alpha-SnS [Pnma] by r2SCAN with spin–orbit coupling (remark: The undoped crystal's own electrons and holes change the coefficient by 10 μV/K or more up to 10¹⁸ per cm³ at 600 K and up to 10¹⁹ at 900 K, and the second set's often at heavier doping and lower temperature too. Those values hang on the gap, and on giving electrons and holes the same relaxation time. r2SCAN usually makes a gap too narrow. HSE06 gives these bands a gap of 0.66 eV) -> Seebeck coefficient at zero doping and T = 300 K -67 μV K⁻¹, Seebeck coefficient at zero doping and T = 600 K -45 μV K⁻¹, Seebeck coefficient at zero doping and T = 900 K -40 μV K⁻¹
LaBi5O9 [Cm] by r2SCAN with spin–orbit coupling -> thermopower S (undoped, best-conducting direction, 900 K) -142 μV K⁻¹, thermoelectric power of the undoped crystal along its second-best conducting axis at 900 K -981 μV K⁻¹, undoped Seebeck coefficient along the third-best conducting direction at 900 K -882 μV K⁻¹
BaAuAs [P63/mmc] by r2SCAN with spin–orbit coupling (remark: The undoped crystal's own electrons and holes change the coefficient by 10 μV/K or more up to 10²⁰ per cm³ at 300 K, up to 10²⁰ at 600 K and up to 10²⁰ at 900 K, and the second set's often at heavier doping and lower temperature too. Those values, of which some even have their sign reversed, hang on the overlap, and on giving electrons and holes the same relaxation time. r2SCAN can close a real gap) -> Sa (undoped, 300 K) 14 μV K⁻¹, Sa (undoped, 600 K) -9 μV K⁻¹, Sa (undoped, 900 K) -23 μV K⁻¹, undoped thermopower at 300 K with ∇T along c 33 μV K⁻¹
RhSbAs [P21/c] by HSE06 with spin–orbit coupling -> undoped Seebeck coefficient along the third-best conducting direction at 300 K 86 μV K⁻¹, undoped Seebeck coefficient along the third-best conducting direction at 600 K -7 μV K⁻¹, undoped Seebeck coefficient along the third-best conducting direction at 900 K -66 μV K⁻¹
Cu2GaAlS4 [I-4] by r2SCAN with spin–orbit coupling -> Seebeck coefficient at zero doping and T = 900 K -713 μV K⁻¹
Na2PtC2 [P-3m1] by HSE06 with spin–orbit coupling -> Sa (undoped, 300 K) -1043 μV K⁻¹, Sa (undoped, 600 K) -594 μV K⁻¹, Sa (undoped, 900 K) -438 μV K⁻¹, undoped thermopower at 300 K with ∇T along c -300 μV K⁻¹, undoped thermopower at 600 K with ∇T along c -85 μV K⁻¹, undoped thermopower at 900 K with ∇T along c -29 μV K⁻¹
Ca2PtSnO6 [P21/c] by r2SCAN with spin–orbit coupling -> Seebeck coefficient at zero doping and T = 900 K -448 μV K⁻¹
CrB-type TaB by r2SCAN with spin–orbit coupling (remark: The undoped crystal's own electrons and holes change the coefficient by 10 μV/K or more up to 10²¹ per cm³ at 300 K, up to 10²¹ at 600 K and up to 10²¹ at 900 K, and the second set's often at heavier doping and lower temperature too. Those values, of which some even have their sign reversed, hang on the overlap, and on giving electrons and holes the same relaxation time. r2SCAN can close a real gap. HSE06 gives these bands no gap) -> undoped thermopower at 300 K with ∇T along c -11 μV K⁻¹, undoped thermopower at 600 K with ∇T along c -21 μV K⁻¹, undoped thermopower at 900 K with ∇T along c -28 μV K⁻¹
Ag2HgGeO4 [Fmm2] by r2SCAN with spin–orbit coupling (remark: The undoped crystal's own electrons and holes change the coefficient by 10 μV/K or more up to 10²¹ per cm³ at 300 K, up to 10²¹ at 600 K and up to 10²¹ at 900 K, and the second set's often at heavier doping and lower temperature too. Those values, of which some even have their sign reversed, hang on the overlap, and on giving electrons and holes the same relaxation time. r2SCAN can close a real gap. HSE06 gives these bands a gap of 0.81 eV) -> undoped thermopower at 300 K with ∇T along c -34 μV K⁻¹, undoped thermopower at 600 K with ∇T along c -65 μV K⁻¹, undoped thermopower at 900 K with ∇T along c -80 μV K⁻¹
BiTeSe [C2/m] by HSE06 with spin–orbit coupling -> undoped Seebeck coefficient along the third-best conducting direction at 300 K 84 μV K⁻¹, undoped Seebeck coefficient along the third-best conducting direction at 600 K 142 μV K⁻¹, undoped Seebeck coefficient along the third-best conducting direction at 900 K 154 μV K⁻¹
Sn2Sb2Te5 [P-3m1] by HSE06 with spin–orbit coupling -> Sa (undoped, 300 K) 78 μV K⁻¹, Sa (undoped, 600 K) 119 μV K⁻¹, Sa (undoped, 900 K) 94 μV K⁻¹, undoped thermopower at 300 K with ∇T along c 223 μV K⁻¹, undoped thermopower at 600 K with ∇T along c 375 μV K⁻¹, undoped thermopower at 900 K with ∇T along c 304 μV K⁻¹
Ag2In2SeS3 [C2] by HSE06 with spin–orbit coupling -> thermopower S (undoped, best-conducting direction, 900 K) -533 μV K⁻¹, thermoelectric power of the undoped crystal along its second-best conducting axis at 900 K -560 μV K⁻¹, undoped Seebeck coefficient along the third-best conducting direction at 900 K -558 μV K⁻¹
NaAuSe2 [P21/c] by r2SCAN with spin–orbit coupling (remark: The undoped crystal's own electrons and holes change the coefficient by 10 μV/K or more up to 10¹⁹ per cm³ at 900 K, and the second set's often at heavier doping and lower temperature too. Those values hang on the gap, and on giving electrons and holes the same relaxation time. r2SCAN usually makes a gap too narrow. HSE06 gives these bands a gap of 1.56 eV) -> thermopower S (undoped, best-conducting direction, 600 K) -599 μV K⁻¹, thermopower S (undoped, best-conducting direction, 900 K) -413 μV K⁻¹, thermoelectric power of the undoped crystal along its second-best conducting axis at 600 K -196 μV K⁻¹, thermoelectric power of the undoped crystal along its second-best conducting axis at 900 K -215 μV K⁻¹, undoped Seebeck coefficient along the third-best conducting direction at 600 K -308 μV K⁻¹, undoped Seebeck coefficient along the third-best conducting direction at 900 K -210 μV K⁻¹
SrAu2SnSe4 [I222] by HSE06 with spin–orbit coupling -> Sa (undoped, 600 K) -775 μV K⁻¹, Sa (undoped, 900 K) -406 μV K⁻¹, undoped b-axis Seebeck coefficient at 900 K 142 μV K⁻¹, undoped thermopower at 600 K with ∇T along c 487 μV K⁻¹, undoped thermopower at 900 K with ∇T along c 446 μV K⁻¹
SnTa3S6 [P63/mcm] by r2SCAN with spin–orbit coupling (remark: The undoped crystal's own electrons and holes change the coefficient by 10 μV/K or more up to 10²¹ per cm³ at 300 K, up to 10²¹ at 600 K and up to 10²¹ at 900 K, and the second set's often at heavier doping and lower temperature too. Those values hang on the overlap, and on giving electrons and holes the same relaxation time. r2SCAN can close a real gap. HSE06 gives these bands no gap) -> Sa (undoped, 300 K) 12 μV K⁻¹, Sa (undoped, 600 K) 22 μV K⁻¹, Sa (undoped, 900 K) 32 μV K⁻¹, undoped thermopower at 600 K with ∇T along c 19 μV K⁻¹, undoped thermopower at 900 K with ∇T along c 35 μV K⁻¹
Sc2Te3 [P-31c] by r2SCAN with spin–orbit coupling (remark: The undoped crystal's own electrons and holes change the coefficient by 10 μV/K or more up to 10¹⁸ per cm³ at 300 K, up to 10¹⁹ at 600 K and up to 10²⁰ at 900 K, and the second set's often at heavier doping and lower temperature too. Those values hang on the gap, and on giving electrons and holes the same relaxation time. r2SCAN usually makes a gap too narrow. HSE06 gives these bands a gap of 0.54 eV) -> Seebeck coefficient at zero doping and T = 300 K 209 μV K⁻¹, Seebeck coefficient at zero doping and T = 600 K 135 μV K⁻¹, Seebeck coefficient at zero doping and T = 900 K 115 μV K⁻¹